DFT results

Zr3ZnAl2 (P4/mmm)
functional: r²SCAN+rVV10+SOC
unit cell volume: 112.6 Å³
number of formula units Z: 1

Ti6GaPb (P-6m2)
functional: DFT (PBE)
unit cell volume (Z = 1): 140.7 Å³